Calculated properties

Crystal, Symmetry, Method, Result
Cu4SiCS6, #5, PET-OMat-S+D3(BJ) (machine-learned potential), cell volume V (24 atoms) 414.6 Å³
α-LiNH2, I-4, r2SCAN+D4, unit cell volume 246.7 Å³; number of formula units Z 8; volume per atom 7.710 Å³
Na4SrCSe, P-6m2, DFT (r2SCAN), volume of the conventional unit cell (7 atoms) 170.7 Å³; volume per atom 24.38 Å³
Ru5V, #65, hybrid DFT (HSE06), unit cell volume 159.3 Å³; number of atoms in the cell 12; volume per atom 13.27 Å³
MoHg3O6, #148, r2SCAN+rVV10, cell volume V (hexagonal axes) 417.0 Å³; number of atoms in the cell 30
UCrRa2O6, #225, r2SCAN+U, volume of the unit cell 596.4 Å³; number of atoms in the cell 40; volume per atom 14.91 Å³
Sn2GeSiS8, #35, MACE-MPA-0 (machine-learned potential), unit cell volume 521.2 Å³; number of atoms in the cell 24
ZnBe2MgS4, #111, PET-OMat-S (machine-learned potential), cell volume 142.7 Å³; number of formula units Z 1
NiCoV6, #200, MACE-MPA-0 (machine-learned potential), unit-cell volume 99.87 Å³; number of atoms in the cell 8
Cs3Hf12N16, P321, r2SCAN+rVV10, unit cell volume (Z = 1) 456.0 Å³; volume per atom 14.71 Å³
Sn2IrLi, #63, DFT (PBEsol), unit cell volume (Z = 4) 317.1 Å³
Cu2ZnSnS4, I-42m, DFT (PBE), cell volume 327.2 Å³; number of formula units Z 2; volume per atom 20.45 Å³
Y2Eu2ON3, #123, DFT (r2SCAN), unit cell volume (8 atoms) 122.3 Å³
TiYO3, #194, DFT (PBEsol), conventional cell volume 124.9 Å³; number of atoms in the cell 10; volume per atom 12.49 Å³
scandium oxide bromide, #12, r2SCAN+D3(BJ), unit cell volume (24 atoms) 470.6 Å³; volume per atom 19.61 Å³
AgNiP, Pnma, PET-OMat-S (machine-learned potential), conventional cell volume 168.8 Å³; number of formula units Z 4
IrNbB3, #63, PET-MAD-S 1.6 (machine-learned potential), unit-cell volume (Z = 4) 190.9 Å³
Al2Pd2Ca, #139, DFT (PBEsol), unit-cell volume 186.3 Å³; number of formula units Z 2
Ta5Mo, C2/m, DFT (r2SCAN), unit cell volume 211.2 Å³; number of formula units Z 2
Tl2CuNbSe4, Fddd, r2SCAN+rVV10, unit-cell volume 1770 Å³; number of atoms in the cell 64
MoHfN2, #187, DFT (r2SCAN), unit cell volume 50.37 Å³; number of atoms in the cell 4; volume per atom 12.59 Å³
Hf2TiVMo8, P-4m2, PET-OMat-S (machine-learned potential), volume of the unit cell 208.1 Å³; number of formula units Z 1
Sb2PAs, #115, DFT (PBEsol), unit cell volume (4 atoms) 110.6 Å³
MoWNi4Si6, Pm, DFT (r2SCAN), conventional cell volume 153.6 Å³; number of atoms in the cell 12